First-principles data

NaAlTe2 in I4/mcm was studied in r2SCAN+rVV10, where its heat of formation equals -0.81 eV per atom. Within r2SCAN meta-GGA, Rh6PdPt in C2/m is found to have an abs. cross section per particle volume (small sphere in water, 400–700 nm) of 6.7 μm²/μm³ and an abs. cross section per particle volume (small sphere in water, 700–1350 nm) of 1.4 μm²/μm³. Within r2SCAN meta-GGA, TiAu3Al in Pm-3m is found to have a Ti 3d PDOS at EF (states/eV/Ti atom) of 1.79, an Au 5d PDOS at EF (states/eV/Au atom) of 0.13 and an Al 3p PDOS at EF (states/eV/Al atom) of 0.37. Ag2PdCr2O6 in C2/m was studied in r2SCAN+U, where its first-neighbor distance r(Cr–O) equals 1.96 angstrom, its first-neighbor distance r(Pd–O) equals 2.01 angstrom and its first-neighbor distance r(Ag–O) equals 2.09 angstrom. Hf2ZrNi4As4 in Pm was studied in r2SCAN meta-GGA, where its single-crystal elastic constant C46 equals -0.3 GPa. Y6NiZn5 in Cmmm was studied in r2SCAN meta-GGA, where its electron occupation of the 4d subshell per yttrium atom equals 2.5, its occupied Y 4d band center relative to the Fermi level equals -1.84 eV, its electron occupation of the 3d subshell per nickel atom equals 8.9, its occupied Ni 3d band center relative to the Fermi level equals -1.82 eV, its electron occupation of the 3d subshell per zinc atom equals 9.9 and its occupied Zn 3d band center relative to the Fermi level equals -7.27 eV. Within r2SCAN meta-GGA, LuSb2O4Cl in P4/mmm is found to have an energy above hull (E_hull) of 0.0 meV per atom, an E_coh of 4.95 eV per atom, a volumetric mass density of 7.01 g/cm3 and an energy of formation including the spin-orbit interaction of -2.174 eV per atom. CaSi2O5 in C2/c (lattice fixed to that of CaGe2O5) was studied in M06, where its calculated VBM–CBM gap equals 6.30 eV.